Simulation summary

Compound; Space group; Functional; Result
ZnAl2TaS6; I41md; r2SCAN+rVV10; volume of the unit cell (80 atoms) 1510 Å³
V-Tc-Mn compound V₃Tc₄Mn; Im3̄m, no. 229; r2SCAN+rVV10; "volume of the unit cell 215.4 Å³; number of atoms in the cell 16"
Rh-Cu-Sn compound RhCuSn₄; I4₁/amd, no. 141; r2SCAN; volume of the unit cell (Z = 4) 516.7 Å³
Ca-Ni-Pd compound CaNiPd; Imma, no. 74; PET-OMat-S (machine-learned potential); "volume of the unit cell 207.8 Å³; number of formula units Z 4; volume per atom 17.32 Å³"
Zr-Ag-Mg-Sn compound Zr₂Ag₂Mg₃Sn; Fmmm, no. 69; r2SCAN; "volume of the unit cell 652.9 Å³; number of atoms in the cell 32"
yttrium indium telluride Y₅InTe₄; I4/m, no. 87; r2SCAN; "volume of the unit cell (Z = 2) 593.6 Å³; volume per atom 29.68 Å³"
defect chalcopyrite zinc aluminum selenide; -; PBEsol; "volume of the unit cell 330.0 Å³; number of atoms in the cell 14; volume per atom 23.57 Å³"
inverse perovskite lithium strontium hydride; Pm3̄m, no. 221; r2SCAN; "volume of the unit cell 54.65 Å³; number of formula units Z 1; volume per atom 10.93 Å³"